r²SCAN+rVV10 shifted to the HSE06 gap run on C12H24AgI3S6 (space group C2/m, No. 12) finished: calculated absorption threshold measured from the band-gap energy = 0.38 eV, energy at which direct absorption first reaches 10 per micrometre = 3.57 eV, α_dir(589 nm) = 0.76 per μm, photovoltaic efficiency limit of a 0.5 μm film from direct optical transitions = 5.0 %
r²SCAN shifted to the HSE06 gap run on Ta2RuPdSn2 (space group I-42d) finished: calculated absorption threshold measured from the band-gap energy = 0.66 eV, energy at which direct absorption first reaches 10 per micrometre = 2.09 eV, α_dir(589 nm) = 12 per μm, photovoltaic efficiency limit of a 0.5 μm film from direct optical transitions = 15.4 %
r²SCAN+rVV10 shifted to the HSE06 gap run on ordered RbGdTe0.5S1.5 (space group P3m1, No. 156) finished: calculated absorption threshold measured from the band-gap energy = 0.68 eV, energy at which direct absorption first reaches 10 per micrometre = 2.66 eV, α_dir(589 nm) = 0.31 per μm, photovoltaic efficiency limit of a 0.5 μm film from direct optical transitions = 13.6 %
r²SCAN+rVV10 shifted to the HSE06 gap run on Cl6I2Li3Pa (space group C2/m, No. 12) finished: calculated absorption threshold measured from the band-gap energy = 0.03 eV, energy at which direct absorption first reaches 10 per micrometre = 2.54 eV, α_dir(589 nm) = 0.00 per μm, photovoltaic efficiency limit of a 0.5 μm film from direct optical transitions = 17.6 %
r²SCAN+U shifted to the HSE06 gap run on CoCrCuO4 (space group P4_122, No. 91) finished: calculated absorption threshold measured from the band-gap energy = 0.09 eV, energy at which direct absorption first reaches 10 per micrometre = 1.82 eV, α_dir(589 nm) = 29 per μm, photovoltaic efficiency limit of a 0.5 μm film from direct optical transitions = 30.1 %
r²SCAN+U shifted to the HSE06 gap run on BaYCo4O7 (Y-114) (space group Cc, No. 9) finished: calculated absorption threshold measured from the band-gap energy = 0.05 eV, energy at which direct absorption first reaches 10 per micrometre = 3.23 eV, α_dir(589 nm) = 3.0 per μm, photovoltaic efficiency limit of a 0.5 μm film from direct optical transitions = 20.6 %
r²SCAN+U+rVV10 shifted to the HSE06 gap run on AgBr5FeLi (space group C2/c, No. 15) finished: calculated absorption threshold measured from the band-gap energy = 0.04 eV, energy at which direct absorption first reaches 10 per micrometre = 2.65 eV, α_dir(589 nm) = 0.00 per μm, photovoltaic efficiency limit of a 0.5 μm film from direct optical transitions = 11.3 %
r²SCAN shifted to the HSE06 gap run on Cu4LaO8Sr3 (space group Pmc2_1, No. 26) finished: calculated absorption threshold measured from the band-gap energy = 0.49 eV, energy at which direct absorption first reaches 10 per micrometre = 3.17 eV, α_dir(589 nm) = 0.00 per μm, photovoltaic efficiency limit of a 0.5 μm film from direct optical transitions = 5.5 %